hexagonal lanthanum(III) oxide (P-3m1, no. 164), O-H pair (O_i–H_i) by PBE0 -> binding energy of the complex for H_i^{•} + O_i^{×} → (H_i–O_i)^{•} (energy cost of separating the pair) 0.00 eV, binding energy of the complex for H_i^{•} + O_i′′ → (H_i–O_i)′ (energy cost of separating the pair) 0.89 eV
MgCd4S5 (R3m) by mBEEF -> calculated energy gap 2.10 eV
SrMoO4 (P21/c) by r²SCAN -> conduction-band effective mass 6.40 m0
gallium(III) nitride (GaN), Sn-Mg pair (SnGa–MgGa) by HSE -> magnetic moment (q = 0) 0 Bohr magnetons
orthorhombic Dy1 Ni1 Si2 (Cmcm, no. 63) by r²SCAN -> nearest-neighbour Ni–Si distance 2.25 Å, nearest-neighbour Dy–Si distance 3.00 Å
rhombohedral Fe1 Ta1 (R-3m, no. 166) by r²SCAN -> calculated Eg (with SOC) 0.00 eV
TaO2(100) grown on CaTiO3(001) by r²SCAN+rVV10 (remark: this method failed a lab check: work of separation) -> ideal work of separation (W_sep) 1.77 J m⁻²
trigonal As1 In1 Se1 Sn1 (P3m1, no. 156), 119Sn Mössbauer spectrum by r²SCAN+rVV10 -> Sn isomer shift δ (vs. CaSnO3 or SnO2) 1.84 mm/s, quadrupolar splitting for Sn 0.33 mm/s, Vzz at the Sn nucleus -4.04 ×10²¹ V/m², asymmetry parameter η of the Sn EFG tensor 0.00